[harmonic phonons in HSE06 (as a correction to r2SCAN's)] hexagonal YGaO₃ [P6₃cm]: mean phonon frequency by HSE06 = 350 cm⁻¹, zero-point energy by HSE06 = 65.1 meV per atom, lowest phonon among the waves that double the cell (negative if imaginary) by HSE06 = 61 cm⁻¹, top of the phonon spectrum by HSE06 = 733 cm⁻¹, root-mean-square displacement of O along one axis at 0 K by HSE06 = 0.0528 Å, mean force constant of O by HSE06 = 200 N/m